Calculated properties

r2SCAN+rVV10 shifted to the HSE06 gap run on Cs2HgSiTe4 (space group I-42m, tetragonal) finished: refractive index at long wavelengths = 2.54, electronic permittivity = 6.46, refractive index at 589 nm = 2.98, birefringence at long wavelengths = 0.299, birefringence at 589 nm = 0.242, onset of direct absorption at 1 per μm = 2.10 eV
r²SCAN run on VO2F (space group P1) finished: formation energy = -2.61 eV per atom
r2SCAN+rVV10 run on cesium silver copper bromide CsAgCu2Br4 (space group I222, orthorhombic) finished: energy above hull = 57 meV/atom, cohesive energy = 3.02 eV/atom, density = 4.58 g/cm³
r2SCAN+U run on rubidium potassium molybdenum fluoride Rb2KMoF6 (space group Fm-3m, cubic) finished: field gradient Vzz (Rb) = 0.00 ×10²¹ V/m², field gradient Vzz (K) = 0.00 ×10²¹ V/m², field gradient Vzz (Mo) = 0.00 ×10²¹ V/m², field gradient Vzz (F) = 5.81 ×10²¹ V/m², field gradient's asymmetry (F) = 0.00
r²SCAN run on Ti-Ni compound Ti3Ni (space group Pm-3n, cubic) finished: shear modulus = 39.5 GPa, Young's modulus = 108 GPa, Poisson ratio = 0.37, density = 5.62 g/cm³, hydrostatic bulk modulus = 139 GPa, universal anisotropy index = 1.2
r²SCAN run on RbNa2Pu2O7 (space group Cmcm) finished: electron density of states mass = 3.2 m_e, effective density of conduction states at 300 K = 1.4e+20 per cm³, distance to the next conduction band of its spin = 0.00 eV, distance to the conduction bottom of the other spin = 0.74 eV, hole mass = 4.9 m_e, hole density of states mass = 5.2 m_e
r2SCAN+rVV10 run on P42/nmc ZrO2(100), distorted by relaxation, on P-6m2 WC(11-20) (remark: an idealized interface; this method failed its lab check) finished: inverse interface capacitance with frozen ions = 0.3 m²/F, added equivalent oxide thickness with frozen ions = 0.1 Å
r²SCAN run on V-Co-Ir compound V2CoIr5 (space group Pbam, orthorhombic) finished: states at the Fermi level per eV per atom of its element (V 3d) = 0.44, states at the Fermi level per eV per atom of its element (Co 3d) = 0.57, states at the Fermi level per eV per atom of its element (Ir 5d) = 0.32
HSE run on gallium arsenide (GaAs), Se_{As}-S_{As} complex (remark: the host may rearrange around S_As–Se_As(0)) finished: binding energy (positive if they attract) (Fermi level at the conduction band's bottom) = 0.06 eV, binding energy (positive if they attract) (between neutral defects) = 0.06 eV
r2SCAN+U run on Na2FeU2(C2O4)6·4H2O (space group P-1, triclinic) finished: elastic constant (C24) = 5.1 GPa, elastic constant (C25) = -1.6 GPa, elastic constant (C26) = -4.9 GPa, elastic constant (C34) = 1.4 GPa, elastic constant (C35) = -3.4 GPa, elastic constant (C36) = -7.7 GPa
r2SCAN+rVV10 run on C16H18ClNO3 (space group P2_1, monoclinic) finished: mean Bader basin volume (C) = 10.1 Å³, mean Bader basin volume (H) = 5.6 Å³, mean Bader basin volume (O) = 16.0 Å³, mean Bader basin volume (N) = 13.3 Å³, mean Bader basin volume (Cl) = 32.5 Å³
r²SCAN run on ZnIrSbO6 (space group P4_2nm, tetragonal) finished: shear modulus = 95.3 GPa, Young's modulus = 248 GPa, Poisson ratio = 0.30, density = 7.94 g/cm³, hydrostatic bulk modulus = 208 GPa, universal anisotropy index = 1.5
first-order quasi-harmonic phonons in HSE06 (with r2SCAN's k-mesh correction) run on CaDyScSe4 (space group P2/m) finished: volume at 300 K with vibrations by HSE06 = 27.66 Å³ per atom, share of the positive part of the expansion at 300 K that modes with a negative Grüneisen parameter cancel, by HSE06 = 5 %
r²SCAN run on Ir-Au-Sn compound IrAu2Sn6 (space group Immm, orthorhombic) finished: interband ε2 (3 eV) = 15, interband ε2 (5 eV) = 6.4
r²SCAN run on ordered Ba1.5Sr0.5Sn (space group Ibam, orthorhombic), for T = 300 K finished: median free path (heat carriers) = 5.8 nm, median speed (heat carriers) = 1.3 km/s, median lifetime (heat carriers) = 4.5 ps
r2SCAN+SOC run on Sr3ZnSb2O9 (space group P-3m1), holes finished: Seebeck coefficient at 300 K (doping 1e+18 per cm³) = 751 μV/K, Seebeck coefficient at 300 K (doping 1e+19 per cm³) = 553 μV/K, Seebeck coefficient at 300 K (doping 1e+20 per cm³) = 356 μV/K, Seebeck coefficient at 300 K (doping 1e+21 per cm³) = 170 μV/K
r²SCAN run on Ti5CoSb2 (space group I4/mcm) finished: volume = 17.3 Å³ per atom
r²SCAN run on cesium copper sulfide CsCu4S3 (space group P4/mmm, tetragonal) finished: states at the Fermi level per eV per atom of its element (Cu 3d) = 0.46, states at the Fermi level per eV per atom of its element (S 3p) = 0.63
PET-OMat-S (machine-learned potential) run on Sc2SbS (space group R-3m, rhombohedral) finished: formation energy = -1.36 eV per atom
HSE run on magnesium ditelluride (MgTe2) (space group Pnnm, orthorhombic) finished: calculated band gap = 1.40 eV
r²SCAN run on Rh2CuB (space group Cmcm) finished: states at the Fermi level per eV per atom of its element (Rh 4d) = 1.02, states at the Fermi level per eV per atom of its element (Cu 3d) = 0.34, states at the Fermi level per eV per atom of its element (B 2p) = 0.10
r2SCAN+rVV10 run on In-Bi compound In8Bi (space group I4/mmm, tetragonal), (301) surface finished: work function = 3.83 eV
r²SCAN run on cesium strontium niobium oxide Cs2SrNb2O7 (space group C2/m, monoclinic) finished: energy above hull = 0.0 meV/atom, cohesive energy = 5.83 eV/atom, density = 5.54 g/cm³
r2SCAN+rVV10 run on TaOI2 (space group C2/m, monoclinic) finished: formation energy = -1.47 eV per atom
GGA-PBEsol run on lithium tetrachlorogallate (LiGaCl4) (space group I-4, tetragonal) finished: lowest optical phonon at the zone centre (negative if imaginary) = 51.20 cm⁻¹
r2SCAN+rVV10 run on rock-salt yttrium nitride (space group Fm-3m, cubic) finished: formation energy = -2.04 eV per atom; vs measured: formation enthalpy -299.2 kJ/mol (cubic, 298 K)
r²SCAN run on Nb-Pd compound NbPd5 (space group Cmmm, orthorhombic) (remark: metallic, and in good metals electrons carry most of the heat) finished: bulk over shear modulus = 2.51, longitudinal sound speed = 5.13 km/s, transverse sound speed = 2.62 km/s, mean sound speed = 2.93 km/s, Debye temperature = 353 K, minimum lattice thermal conductivity = 0.94 W/(m K)
r2SCAN+rVV10 run on P21/c Ba3As14(001) on Pca21 HfO2(100) finished: work of separation = 0.318 J/m², shortest distance across = 2.61 Å, interface dipole = -0.717 eV
r2SCAN+rVV10 run on Fm-3m Cs2PtCl6(111) on P63/mmc BN(0001) finished: work of separation = 0.277 J/m², shortest distance across = 3.29 Å, interface dipole = 0.0751 eV
r2SCAN+rVV10 run on amorphous 62.4TiO2·17.6Ga2O3·20SiO2 (remark: a learned potential made the glass) finished: mean Born charge (Ga) = 3.27 e, mean Born charge (O) = -2.21 e, mean Born charge (Si) = 3.79 e, mean Born charge (Ti) = 4.69 e
RPA+ on HSE06's orbitals run on bixbyite indium oxide, Na_{i} migration, singly positive (remark: this method missed its lab check) finished: migration barrier (in all three dimensions) = 1.20 eV
HSE run on strontium scandium aluminum oxide Sr6Sc2Al4O15 (space group C2, monoclinic) finished: calculated band gap = 5.78 eV